Calculated properties

Crystal & Symmetry & Method & Result \\
\hline
monoclinic YNa$_2$SbSe$_4$ & P2/m & r2SCAN+rVV10 & unit cell volume (8 atoms) 202.2 Å³; volume per atom 25.28 Å³ \\
wurtzite ZnS & - & r2SCAN meta-GGA & unit cell volume 78.36 Å³; number of formula units Z 2 \\
orthorhombic B$_6$N$_5$P & Amm2 & GFN1-xTB (tight binding) & cell volume V 232.0 Å³; number of atoms in the cell 24 \\
Fe2Te3S & Pm & r2SCAN meta-GGA & cell volume (6 atoms) 140.4 Å³ \\
hexagonal V$_3$TaC$_4$ & P-6m2 & DFT (PBE) & unit cell volume 91.35 Å³; number of atoms in the cell 8 \\
monoclinic Pd$_4$GeSi$_3$ & P2$_1$/m & SevenNet-0 (machine-learned potential) & unit cell volume 244.5 Å³; number of formula units Z 2 \\
Cs2RbNp3O12 & R-3m & r2SCAN meta-GGA & conventional cell volume (hexagonal axes) 1034 Å³; number of formula units Z 3 \\
hexagonal Sn & P6$_3$/mmc & GFN1-xTB (tight binding) & cell volume V (8 atoms) 275.8 Å³ \\
monoclinic W$_2$Cr & C2/m & HSE06 hybrid DFT & unit cell volume 173.2 Å³; number of atoms in the cell 12; volume per atom 14.44 Å³ \\
orthorhombic AlInScN$_3$ & Imm2 & DFT (PBEsol) & unit cell volume 128.9 Å³; number of atoms in the cell 12 \\
Ba4As2S & Fd-3m & PBE0 & cell volume 2461 Å³; number of formula units Z 8; volume per atom 43.95 Å³ \\
orthorhombic Pb$_2$MgSSe$_2$ & Cmc2$_1$ & DFT (PBEsol) & unit cell volume (Z = 4) 633.4 Å³ \\
CaFeO(BO3) & Ama2 & r2SCAN meta-GGA & unit cell volume (Z = 4) 313.3 Å³; volume per atom 11.19 Å³ \\
3R-GaCuO$_2$ & - & r2SCAN+D3(BJ)-ATM & unit cell volume (hexagonal axes) 129.8 Å³; number of formula units Z 3 \\
NaTl-type CdLi & Fd-3m & PET-OMAD-S (machine-learned potential) & cell volume V 287.5 Å³; number of formula units Z 8 \\
CuAlCl4 & I-4 & Hartree-Fock & unit cell volume (12 atoms) 422.4 Å³ \\